Simulation summary

r2SCAN gives Sc3Mg2Ru [P4/mmm] a field gradient Vzz (Mg) of -0.30 ×10²¹ V/m², a field gradient's asymmetry (Mg) of 0.00, a quadrupole coupling size (Mg) of 1.44 MHz, a highest NQR line (Mg) of 0.432 MHz, a field gradient Vzz (Ru) of 4.37 ×10²¹ V/m² and a field gradient's asymmetry (Ru) of 0.00.

r2SCAN+rVV10 predicts that NbFe₂S₃ [P2₁/m] has an elastic constant (C11) of 42.5 GPa, an elastic constant (C12) of 17.8 GPa, an elastic constant (C13) of 32.0 GPa, an elastic constant (C22) of 99.3 GPa, an elastic constant (C23) of 25.7 GPa and an elastic constant (C33) of 97.1 GPa.

HSE06 + spin-orbit coupling predicts that hole carriers in C₁₆H₆O₈Pb₂ [C2/m] has a highest power factor over relaxation time (300 K) of 8.8 ×10¹⁰ W/(m K² s), a highest power factor over relaxation time (600 K) of 13 ×10¹⁰ W/(m K² s) and a highest power factor over relaxation time (900 K) of 15 ×10¹⁰ W/(m K² s).

HSE06 + spin-orbit coupling gives hole carriers in Ti₃ZrPb₄O₁₂ [I4mm] a Seebeck coefficient at 300 K (doping 1e+18 per cm³) of 491 μV/K, a Seebeck coefficient at 300 K (doping 1e+19 per cm³) of 294 μV/K, a Seebeck coefficient at 300 K (doping 1e+20 per cm³) of 119 μV/K and a Seebeck coefficient at 300 K (doping 1e+21 per cm³) of 30 μV/K.